Calculated properties

La2NbRh4As3 (P-4m2) by DFT-r2SCAN => energy above hull (E_hull) 93 meV/atom, E_coh 5.46 eV/atom, density of states at the Fermi energy 0.33 per eV per atom, unenhanced Sommerfeld coefficient γ 7.7 mJ/(mol K²), theoretical density 8.90 g/cm³
C10H8Cl2MnN2 (Pban, orthorhombic) by r²SCAN+rVV10 => molar heat capacity at constant volume at 50 K 55 J/(mol K), molar heat capacity at constant volume at 100 K 115 J/(mol K), molar heat capacity at constant volume at 200 K 179 J/(mol K), molar heat capacity at constant volume at 298 K 235 J/(mol K), molar heat capacity at constant volume at 600 K 373 J/(mol K), molar heat capacity at constant volume at 1000 K 460 J/(mol K)
A15 CoV3 by DFT-r2SCAN => vibrational entropy S_vib at T = 50 K 2.8 J/(mol K), vibrational entropy S_vib at T = 100 K 19.6 J/(mol K), vibrational entropy S_vib at T = 200 K 63.2 J/(mol K), vibrational entropy S_vib at T = 298 K 96.8 J/(mol K), vibrational entropy S_vib at T = 600 K 162.4 J/(mol K), vibrational entropy S_vib at T = 1000 K 212.8 J/(mol K)
amorphous boron-hydrogen (59 at.% B and 41 at.% H, density 1.820 g/cm³) by r²SCAN+rVV10 (remark: a learned potential made the glass; the glass is under strong stress) => S_vib(300 K) 0.624 k_B per atom, ZPVE 188 meV/atom
BiSn2Nb (C2, monoclinic) by a learned potential, harmonic, on a structure that the potential relaxed and DFT didn't => ω_upper/ω_lower of the lowest phonon gap (MLIP, 1 if none) 1, zero-point vibrational energy (ZPVE) from a machine-learning interatomic potential 22.0 meV/atom, vibrational entropy at 298 K by a learned potential 175.6 J/(mol K)
RhPt3 (P4/mmm) by DFT-r2SCAN => energy above hull (E_hull) 0.0 meV/atom, E_coh 5.65 eV/atom, density of states at the Fermi energy 1.19 per eV per atom, unenhanced Sommerfeld coefficient γ 11.24 mJ/(mol K²), theoretical density 19.05 g/cm³, formation energy per atom including spin-orbit coupling -0.025 eV/atom
KRuO3 (R-3) by PBEsol+DMFT => Sommerfeld coefficient γ 7.085 mJ/(mol K²)
Co5Mn (P4/mmm, tetragonal) by PBEsol+DMFT => Sommerfeld coefficient γ 58.956 mJ/(mol K²)
Pd2MgCeAs2 (P-3m1, trigonal) by DFT-r2SCAN => energy above hull (E_hull) 0.0 meV/atom, E_coh 4.26 eV/atom, density of states at the Fermi energy 0.52 per eV per atom, unenhanced Sommerfeld coefficient γ 7.32 mJ/(mol K²), theoretical density 7.74 g/cm³
amorphous Sb17Ge5Se58Te20 by r²SCAN+rVV10 (remark: a learned potential made the glass) => S_vib(300 K) 5.50 k_B per atom, ZPVE 21.9 meV/atom
B19 TiAu (Pmma) by PBEsol+DMFT => Sommerfeld coefficient γ 14.964 mJ/(mol K²)
SrRh4B (P6/mmm) by DFT-r2SCAN => energy above hull (E_hull) 47 meV/atom, E_coh 5.29 eV/atom, density of states at the Fermi energy 1.01 per eV per atom, unenhanced Sommerfeld coefficient γ 14.34 mJ/(mol K²), theoretical density 9.01 g/cm³